DFT results

compound & symmetry & system & theory & remark & result \\
\hline
Mg$_{3}$FeSi$_{2}$O$_{8}$ & Pmc2$_{1}$ & - & r2SCAN+U and HSE06 & - & largest thickness-shear coupling k² 0.6 %; largest effective e$_{31}$ of a substrate-clamped film 0.13 C m⁻²; maximum thin-film energy harvesting figure of merit 0.27 GPa \\
HfZrO$_{4}$ (HZO) & Pc & La$_\text{Zr}$–Y$_\text{Hf}$, an ordered alloy & DFT-r2SCAN & the host may rearrange around La_Zr–Y_Hf(+2); the host may rearrange around La_Zr–Y_Hf(+1) & double donor level (2+/1+) above E$_{v}$ -0.13 eV \\
Pd$_{5}$Se$_{8}$ & F-43m & - & DFT-r2SCAN & - & interband ε$_{2}$ at 0.5 eV 17; interband ε$_{2}$ at 0.75 eV 28; interband ε$_{2}$ at 1 eV 35; interband ε$_{2}$ at 1.25 eV 22; interband ε$_{2}$ at 1.5 eV 30; interband ε$_{2}$ at 2 eV 23 \\
Sc$_{3}$MgRu$_{2}$ & P4/mmm & V$_\text{Ru}^{0}$ center, Ru-rich & DFT-r2SCAN & - & E$_{f}$ 1.86 eV \\
Mn(PO4)F & P21/c & - & r2SCAN+U & - & m$_{e}$* 3.20 mₑ \\
La$_{5}$RuSn$_{3}$ & P6$_{3}$/mcm & - & DFT-r2SCAN & - & plasma frequency 1.67 eV; rms Fermi velocity ⟨v_F²⟩^(1/2) 1.98 ×10⁵ m/s; ρ$_{0}$ × λ 40.6 ×10⁻¹⁶ Ω m²; minimum plasma frequency 1.30 eV; largest intraband plasma frequency 2.24 eV; ρλ product along the best axis 23.6 ×10⁻¹⁶ Ω m² \\
Zn3Te2Se & Cc & - & r2SCAN+rVV10 & - & electron effective mass along b 0.13 mₑ; m$_{e}$* perpendicular to that axis 0.12 mₑ \\
NiCoO2 & Pnnm & - & r2SCAN+U & - & E$_{form}$ -1.15 eV atom⁻¹ \\
CsNa2GaF6 & R3 & - & DFT-r2SCAN & - & energy above the convex hull 75 meV/atom; cohesive energy (E$_{coh}$) 4.07 eV atom⁻¹; D$_{calc}$ 3.87 g/cc \\
Th2CoNiSi4 & Amm2 & - & DFT-r2SCAN & - & ⟨q$_{Bader}$⟩(Th) 1.75 e; ⟨q$_{Bader}$⟩(Co) -0.86 e; ⟨q$_{Bader}$⟩(Ni) -0.84 e; ⟨q$_{Bader}$⟩(Si) -0.45 e \\
Cs$_{2}$K$_{2}$TeO$_{5}$ & P4$_{2}$/mnm & at 300 K & DFT-r2SCAN & - & phonon frequency below which 50% of the heat is carried for a grain size of 100 nm 37 cm⁻¹; phonon frequency below which 90% of the heat is carried for a grain size of 100 nm 373 cm⁻¹ \\
Y$_{2}$Sc$_{3}$Ru$_{2}$ & C2/m & - & DFT-r2SCAN & - & G 27.0 GPa; modulus of elasticity in tension 72.2 GPa; Poisson's ratio (μ) 0.34; D$_{calc}$ 5.39 g/cc; bulk modulus 73.5 GPa; universal anisotropy index A^U 0.93 \\
PtAsP & P2$_{1}$3 & - & DFT-r2SCAN & - & G 115 GPa; modulus of elasticity in tension 282 GPa; Poisson's ratio (μ) 0.23; D$_{calc}$ 9.90 g/cc; bulk modulus 171 GPa; universal anisotropy index A^U 0.34 \\
La$_{4}$Ga$_{2}$O & I4/mmm & - & HSE03 & - & wavenumber of the lowest-lying optical phonon at the Brillouin zone centre (negative if imaginary) 16.39 cm⁻¹ \\
AlSiS$_{3}$ & P-31m & - & r2SCAN+rVV10 shifted to the HSE06 gap & - & ordinary refractive index at 589 nm 2.68; n (E ∥ c, λ = 589 nm) 2.32 \\
Sr$_{3}$CaTe$_{4}$ & Cmmm & - & r2SCAN+rVV10 and r2SCAN & - & hole Fröhlich coupling constant 1.55; hole polaron binding energy 35 meV; hole-polaron mass m$_{pol}$ 0.79 mₑ; ⟨ħω_LO⟩ 22 meV \\
YSeS & Cm & - & DFT-PBEsol & - & E$_{form}$ -1.68 eV atom⁻¹ \\
Ru$_{4}$Ir$_{3}$RhCo$_{2}$ & C2 & - & DFT-PBEsol & doubtful & maximum atom-resolved spin moment 0.580 μB \\
TiVPt$_{2}$ & P4/mmm & - & DFT-r2SCAN & - & paramagnetic Curie temperature θ$_{p}$ -330 K \\
MgMn$_{4}$S$_{8}$ & R-3m & - & DFT-r2SCAN & - & density of states at the Fermi level 0.082 per eV per atom \\
SrLa$_{3}$In$_{4}$ & P4/mmm & - & DFT-r2SCAN & - & Re ε$_{r}$ at 633 nm wavelength -6.0; ε″(633 nm) 26 \\
YGa$_{2}$/α-Ga$_{2}$O$_{3}$(0001) Schottky junction & - & - & DFT-r2SCAN & - & interface energy -1.75 J/m^2 \\
HfZrO$_{4}$(001) [P2$_{1}$] [ferroelectric hafnia (100)]/BaSiF$_{6}$(10-10) [R-3m] & - & - & r2SCAN+rVV10 & - & work per unit area to separate the interface into two free surfaces 0.55 J/m^2; shortest interfacial contact distance 2.37 Å; interface dipole potential step ΔV 0.86 eV \\
NiPt$_{2}$Au & P4/mmm & - & DFT-r2SCAN & - & energy width ΔE of the hyperbolic window 0.00 eV; mean imaginary part of the interband dielectric function from 800 to 2500 nm 48 \\